Simulation summary

NiPdSi (F-43m, No. 216) by DFT (LDA) → unit-cell volume (Z = 4) 164.7 Å³
Nb3Ru12Ta (Im-3m, No. 229) by GAM → unit-cell volume 470.7 Å³, number of formula units Z 2
AlMnNb6 (Pm-3, No. 200) by rMS-RPBEl → unit-cell volume 133.8 Å³, number of formula units Z 1
B2W3 (Cmmm, No. 65) by DFT-PBEsol → unit-cell volume (10 atoms) 113.7 Å³
GeMn2Si (P2_1, No. 4) by DFT-PBE → unit-cell volume 97.98 Å³, number of atoms in the cell 8, volume per atom 12.25 Å³
Ga4InP5 (I-4, No. 82) by DFT-r2SCAN → unit-cell volume 429.8 Å³, number of formula units Z 2
AsGa2P (P-4m2, No. 115) by PBE+D4 → unit-cell volume 170.6 Å³, number of formula units Z 2
Br6CsRbSn2 (P4/mmm, No. 123) by DFT-PBE → unit-cell volume 818.3 Å³, number of formula units Z 2, volume per atom 40.91 Å³
CaSeS (Cc) by DFT (LDA) → unit-cell volume 266.9 Å³, number of formula units Z 4
rhombohedral FNdO (R-3m, No. 166) by r²SCAN+rVV10 → unit-cell volume (hexagonal axes) 266.4 Å³, number of formula units Z 6
C3Gd2Mo2 (C2/m, No. 12) by DFT-r2SCAN → unit-cell volume 211.7 Å³, number of formula units Z 2
rock-salt ClNa (Fm-3m, No. 225) by DFT-PBEsol → unit-cell volume (8 atoms) 175.9 Å³